First-principles data

Compound; Space group; System; Functional; Remark; Result; measured
HfRuGe; P-62m, #189; -; r²SCAN; -; "CIELAB lightness L* 76; CIELAB red-green coordinate a* 0.00; CIE 1976 b* coordinate 1; C* 1"; -
Yb₄As₂O; I4/mmm, #139; -; HSE06+BSE; -; optical transition energy (median) 3.979 eV; -
BaGeB₂S₆; P1, #1; valence-band holes; HSE06+SOC; -; "maximum PF/τ at 300 K 22 ×10¹⁰ W/(m K² s); maximum PF/τ at 600 K 27 ×10¹⁰ W/(m K² s); maximum PF/τ at 900 K 27 ×10¹⁰ W/(m K² s)"; -
CsGa3; I-4m2; -; r²SCAN; without LO-TO splitting; top zone-centre optical mode 247 cm^-1; -
Fe₅CoSi₂; P-4m2, #115; -; r2SCAN+SOC; -; "magnetic anisotropy energy density -0.019 MJ/m³; magnetic anisotropy energy (MAE) -0.0018 meV per magnetic atom; magnetization due to electron spin 1.61 T"; -
Ag₂Ir₅; I4/mmm, #139; -; PBEsol; -; bulk elastic modulus 259 GPa; -
wurtzite GaN; -; In_{Ga}–Zn_{Ga} complex; HSE06; -; "complex binding energy for EF at the VBM (positive if bound) 0.04 eV; complex binding energy for EF at midgap (positive if bound) -0.01 eV; complex binding energy for EF at the CBM (positive if bound) -0.01 eV; complex binding energy for neutral defects (positive if bound) 0.04 eV"; -
C32H30N2O8; P1; -; r2SCAN+rVV10; -; "E above hull 245 meV atom⁻¹; cohesive energy (E_coh) 5.04 eV per atom; calculated density 1.39 g/cm³"; -
InAl₄NAs₄; Imm2, #44; -; PBEsol; without LO-TO splitting; top zone-centre optical mode 449 cm^-1; -
InAl₅As₄P₂; P3m1, #156; at 2 GPa; r²SCAN; -; optical transition energy (median) 4.967 eV; -
Ag₂CrBr₆; R-3, #148; -; PBEsol+DMFT; -; "highest long-lived on-site d-electron moment in the paramagnetic (PM) phase 3.221 μ_B; largest instantaneous d-shell moment m_inst 3.417 μ_B"; -
CeCd₂MnO₆; P2₁/c, #14; -; r2SCAN+U; -; energy separation to the next valence band of the same spin 0.08 eV; -
π-GdBO₃; C2/c, #15; -; HSE06; -; calculated smallest direct gap 7.01 eV; -
Na2BaThTe4; P2/m; -; r2SCAN+rVV10 shifted to the HSE06 gap; -; "n∞ 2.54; electronic dielectric constant 6.46; real part of the complex refractive index at 589 nm 2.88; birefringence in the long-wavelength limit 0.142; optical anisotropy Δn (589 nm) 0.227; E_onset (direct absorption, α = 1/μm) 2.63 eV"; -
RbBa₂PaS₅; Immm, #71; -; r2SCAN+rVV10; -; "E above hull 17 meV atom⁻¹; cohesive energy (E_coh) 5.15 eV per atom; calculated density 4.28 g/cm³; formation energy with SOC -2.095 eV per atom"; -
NiSb₂ (101) (Pnnm) on a BaZnOS (110) (Cmcm) substrate; -; -; r2SCAN+rVV10 with HSE06 band edges; this method failed a lab check: a barrier's change between two metals on one substrate; "n-type barrier height 2.41 eV; p-type barrier height 0.97 eV"; -
baddeleyite-type ZrO₂ (111)–Ni (001) interface; -; -; r2SCAN+rVV10 with HSE06 band edges; -; n-type barrier height 1.65 eV; Ni on ZrO2 (cubic): Schottky barrier for electrons = 2.04 eV (single crystal, (001) face, yttria-stabilised, about 0.5 monolayer Al at interface, from gap 5.80 eV minus hole barrier, XPS)
SrSnSi; C2/m; -; r²SCAN; -; E_f -0.5 eV per atom; -
La3Pd3Ge; Imm2; -; r²SCAN; -; bulk resistivity times mean free path along the axis where the product is largest 39.7 ×10⁻¹⁶ Ω m²; -
Ti₄CuAlN₂; P-6m2, #187; -; PBEsol; -; E_f -1.1 eV per atom; -
Be₃(AsO₄)₂; C2/c, #15; -; r2SCAN+SOC; -; "valence-band spin splitting 0.00 meV; k-linear spin-splitting coefficient of the valence band 0.00 eV Å; spin-orbit-induced spin splitting in the conduction band 0.00 meV; conduction-band spin-splitting coefficient α 0.00 eV Å"; -
CaMg₂CdO₄; Cmmm, #65; +3% biaxial strain in the (001) plane; r²SCAN; doubtful: two programs disagree under PBEsol; lowest optical phonon frequency at Γ (imaginary shown as negative) -116.4 cm^-1; -
LaSc₂; C2/m, #12; -; r²SCAN; -; total magnetic moment per atom 0.0 μ_B/atom; -
LaPtTe; C2/m, #12; -; r2SCAN+rVV10; -; "CIELAB lightness L* 71; CIELAB red-green coordinate a* -1; CIE 1976 b* coordinate 1; C* 1"; -
Mn₅OF₁₁; P1, #1; -; r2SCAN+U; -; "shear modulus G 22 GPa; Young's modulus 54 GPa"; -
TaVRu2; P4/mmm; -; MACE-MPA-0 (machine-learned potential); -; E_f -0.3 eV per atom; -
Ca₂Y₂Zn₃; R-3m, #166; -; r²SCAN; -; "CIELAB lightness L* 71; CIELAB red-green coordinate a* 2; CIE 1976 b* coordinate -1; C* 2"; -
C10H40Mn2N10S6Sn2; P-1; -; r2SCAN+rVV10; -; "per-atom electron population of the occupied S(3p) states 4.8; band center ε_3p − E_VBM of occupied S states -2.51 eV"; -
CaBe8Cd7Sn16P32; P-4; -; r2SCANh; -; E_f -0.2 eV per atom; -
LiNdCl₄; I4₁/a, #88; -; r2SCAN+rVV10; -; "r2SCAN-BTE κl ∥ a at 300 K 1.52 W/(m K); κph(300 K) parallel to b from the Peierls–Boltzmann equation at the r²SCAN level 1.52 W/(m K); c-axis phonon thermal conductivity κph at T = 300 K (Boltzmann transport equation, r²SCAN meta-GGA) 1.88 W/(m K); cutoff MFP giving half of the total lattice thermal conductivity at 300 K by the BTE with the r2SCAN meta-GGA 24.4 nm; isotropic average of the lattice thermal conductivity tensor at 300 K without isotopic disorder (phonon Boltzmann equation, r2SCAN meta-GGA) 1.65 W/(m K); Γ_4ph/Γ_total of heat-carrying phonons at 300 K (r2SCAN, BTE) 11.0 %"; -
Cs₃HgCd₂Br₉; P-3m1, #164; -; r2SCAN+rVV10; -; E_f -1.4 eV per atom; -
rock-salt LiBr; Fm-3m; -; SCAN; -; bulk elastic modulus 29 GPa; bulk modulus = 24.27 GPa (NaCl structure, Murnaghan fit to 45 kbar, piston displacement compression)